Computed values

Crystal, Space group, System, Functional, Remark, Result
Sr2Au6Al3, R-3c, -, DFT-r2SCAN, -, permittivity at 633 nm (ε1) -8.0; permittivity at 633 nm (ε2) 16
Zr2InBi2, P4/mbm, -, r2SCAN+rVV10, -, colour CIELAB (L*) 76; colour CIELAB (a*) 3; colour CIELAB (b*) -1; colour CIELAB (C*) 3
CsLi(NH2)2, P6222, electrons in the conduction band, HSE06 + spin-orbit coupling, -, Seebeck coefficient at 300 K (doping 1e+18 per cm³) -394 μV/K; Seebeck coefficient at 300 K (doping 1e+19 per cm³) -203 μV/K; Seebeck coefficient at 300 K (doping 1e+20 per cm³) -64 μV/K
GaRhF6, R-3, -, DFT-r2SCAN, -, energy above hull 25 meV/atom; cohesive energy 4.03 eV/atom; density 5.13 g/cm³
Ba4Nd2Cu2O9, P-4n2, -, DFT-r2SCAN, has imaginary modes; without LO-TO splitting, highest zone-center phonon 574 cm⁻¹
Sr2Sb2O2S3, C2/m, electrons in the conduction band, HSE06 + spin-orbit coupling, -, highest power factor over relaxation time (300 K) 12 ×10¹⁰ W/(m K² s); highest power factor over relaxation time (600 K) 29 ×10¹⁰ W/(m K² s); highest power factor over relaxation time (900 K) 44 ×10¹⁰ W/(m K² s)
HfPtAl, P-62m, -, PBEsol + spin-orbit coupling, -, highest phonon energy 43 meV
monoclinic ZrO2, P21/c, Ge on Zr's site next to Si on Zr's site, PBE0, a level of Ge_Zr–Si_Zr may be missing, transition level above valence band (+1/0) 1.22 eV; transition level above valence band (0/-2) 4.02 eV